Within PBEsol, CoNi (P-6m2) is found to have a unit cell volume (2 atoms) of 20.73 Å³ and a volume per atom of 10.37 Å³.

Sc2SnSb (Cmcm) was studied in HSE06, where its unit cell volume (Z = 4) equals 391.8 Å³ and its volume per atom equals 24.49 Å³.

Within PBE, ordered ZnSe0.5Te0.5 (Pmc21) is found to have a unit cell volume (8 atoms) of 210.4 Å³.

Within r2SCAN, V36MoRh17C18 (P-6m2) is found to have a unit cell volume (Z = 1) of 819.4 Å³.

Within PBEsol, Ga2O3 (P63/mmc) is found to have a unit cell volume of 102.6 Å³ and a number of formula units Z of 2.

Within LDA, LiSrSb (P4/nmm) is found to have a unit cell volume (Z = 2) of 155.3 Å³.

PtNi5 (P2/m) was studied in r²SCAN+rVV10, where its unit cell volume equals 67.91 Å³ and its number of atoms in the cell equals 6.

Within r2SCAN, lead(II) metasilicate (Pm-3m) is found to have a unit cell volume (5 atoms) of 51.07 Å³ and a volume per atom of 10.21 Å³.

Rb2Pt3Tl5 (Fmmm) was studied in r2SCAN, where its unit cell volume equals 1171 Å³, its number of atoms in the cell equals 40 and its volume per atom equals 29.28 Å³.

Within r²SCAN+rVV10, Ca35WN12Te18 (P1) is found to have a unit cell volume (Z = 1) of 1622 Å³ and a volume per atom of 24.57 Å³.

bismuth scandium oxide (P4mm) was studied in PBEsol, where its unit cell volume equals 70.90 Å³ and its number of atoms in the cell equals 5.

Within PBEsol, Hf2CrN (Immm) is found to have a unit cell volume of 118.3 Å³ and a number of formula units Z of 2.

CdZnO2 (P3m1) was studied in revPBE+D3, where its unit cell volume equals 57.67 Å³ and its number of formula units Z equals 1.

Within r2SCAN, dicobalt phosphide (Pnma) is found to have a unit cell volume (Z = 4) of 127.1 Å³.

BaGa6 (P4/mmm) was studied in optPBE-vdW, where its unit cell volume (Z = 1) equals 164.4 Å³.

Within PBEsol, Ca9Te2SeC9 (P-62m) is found to have a unit cell volume of 409.0 Å³ and a number of atoms in the cell of 21.

Heusler Co2FeIn was studied in r2SCAN, where its unit cell volume equals 209.8 Å³ and its number of formula units Z equals 4.

CrSn3P4 (P2/c) was studied in r²SCAN+rVV10, where its unit cell volume equals 349.4 Å³ and its number of atoms in the cell equals 16.

AgLiSO4 (P63) was studied in MACE-MPA-0 (machine-learned potential), where its unit cell volume equals 188.0 Å³ and its number of atoms in the cell equals 14.

Within PBEsol, NbMoPt6 (P-6m2) is found to have a unit cell volume of 121.5 Å³, a number of formula units Z of 1 and a volume per atom of 15.18 Å³.

Within PBE, ordered Zr0.5Ti0.5N (Pmmn) is found to have a unit cell volume of 87.14 Å³ and a number of atoms in the cell of 8.

Cd3HgSTe3 (P3m1) was studied in HISS+SOC, where its unit cell volume equals 256.8 Å³ and its number of formula units Z equals 1.

Mg3Zn7Al2 (R-3m) was studied in r2SCAN, where its unit cell volume (hexagonal axes) equals 589.3 Å³ and its number of formula units Z equals 3.

Within MACE-MPA-0 (machine-learned potential), wurtz-stannite Cu2MnSiS4 is found to have a unit cell volume (Z = 2) of 300.2 Å³.

MgSn5 (P-6m2) was studied in PBEsol+D3, where its unit cell volume equals 149.0 Å³, its number of atoms in the cell equals 6 and its volume per atom equals 24.83 Å³.

Within MACE-MPA-0 (machine-learned potential), Ga2Te2Se (Cc) is found to have a unit cell volume (Z = 4) of 621.2 Å³ and a volume per atom of 31.06 Å³.

Within MACE-MPA-0 (machine-learned potential), CaCuC2 (Amm2) is found to have a unit cell volume (Z = 2) of 107.0 Å³.

Fe2W2O9 (P21/m) was studied in r2SCAN, where its unit cell volume equals 361.7 Å³ and its number of formula units Z equals 2.

Within r2SCAN, ZrNi2Cu3 (P6/mmm) is found to have a unit cell volume (6 atoms) of 78.50 Å³.

Within r2SCAN, Ho6P5 (C2/m) is found to have a unit cell volume of 524.5 Å³ and a number of formula units Z of 2.

Within r²SCAN+rVV10, Ba2P (P63/mmc) is found to have a unit cell volume (Z = 2) of 290.5 Å³.

Within r2SCAN, TiIrP (P21/m) is found to have a unit cell volume (Z = 6) of 250.4 Å³.